r2SCAN+rVV10 predicts that CuReCl6 (C2/m) has a number of 3d electrons per copper atom in filled states of 9.4, an EF-referenced center of mass of the occupied Cu 3d partial DOS of -2.55 eV, a number of 5d electrons per rhenium atom in filled states of 5.0, an EF-referenced center of mass of the occupied Re 5d partial DOS of -3.53 eV, a number of 3p electrons per chlorine atom in filled states of 5.3 and an EF-referenced center of mass of the occupied Cl 3p partial DOS of -3.32 eV.